cubic strontium aluminum niobate (Fm-3m) by DFT-LDA => unit cell volume 453.5 Å³, number of formula units Z 4
Mg2HfTaN4 (P2/m) by DFT (PBEsol) => unit cell volume 85.22 Å³, number of atoms in the cell 8
trigonal Si(BO3)Cl (P-3) by r2SCAN+rVV10 => unit cell volume 204.4 Å³, number of formula units Z 2
CaTiPt2Ga (I-4m2) by HISS => unit cell volume 190.5 Å³, number of formula units Z 2
orthorhombic Ba2Co3IrAs4 (C222) by PET-OMat-S (machine-learned potential) => unit cell volume 409.2 Å³, number of formula units Z 2
BeTe (F-43m) by r2SCAN+rVV10 => unit cell volume (Z = 4) 180.5 Å³
monoclinic Hf2AlC (C2/m) by HSE06 hybrid DFT => unit cell volume 132.8 Å³, number of atoms in the cell 8
monoclinic Be2PCl (Cc) by r2SCAN meta-GGA => unit cell volume (16 atoms) 291.4 Å³
orthorhombic Cs2Au2Br5Cl (Fmm2) by PBE+D3 => unit cell volume 1381 Å³, number of formula units Z 4
rhombohedral Ca2NiFeO6 (R-3) by r2SCAN+U => unit cell volume (hexagonal axes) 312.6 Å³, number of atoms in the cell 30
hexagonal MgCu5 (P-62m) by DFT (PBEsol) => unit cell volume 74.05 Å³, number of formula units Z 1
bcc indium metal by PET-MAD-S 1.6 (machine-learned potential) => unit cell volume 52.85 Å³, number of atoms in the cell 2
tetragonal BaCaTi2O6 (P4/mmm) by r2SCAN meta-GGA => unit cell volume 121.2 Å³, number of formula units Z 1, volume per atom 12.12 Å³
Hf3VO8 (P-4m2) by DFT (PBEsol) => unit cell volume 125.8 Å³, number of formula units Z 1
TiAl3-type VPt3 by DFT (PBEsol) => unit cell volume 115.4 Å³, number of formula units Z 2
rhombohedral elemental gallium (R-3m) by r2SCAN+SOC => unit cell volume (hexagonal axes) 779.8 Å³, number of atoms in the cell 36